{"formula": "strontium orthovanadate", "sg": "R-3m", "case": "face: (0 0 1)", "xc": "r2SCAN", "proportion of the equilibrium crystal habit covered by {001} faces [%]": 2}